DFT results

We ran r2SCAN on Ti4AlC2Se in P-6m2 and found that its (ρλ)_max (worst transport axis) is 63.1 ×10⁻¹⁶ Ω m².

When Ni2MnF6 in P-31m is calculated with r2SCAN+U, the electron density-of-states effective mass is 4.5 m_e, the NC (300 K) is 2.4e+20 cm^-3, the energy offset of the next same-spin conduction band is 0.15 eV, the ΔE from CBM to opposite-spin CBM is 0.49 eV, the effective mass of a hole (m*h) is 6.3 m_e and the valence-band density-of-states effective mass is 10 m_e.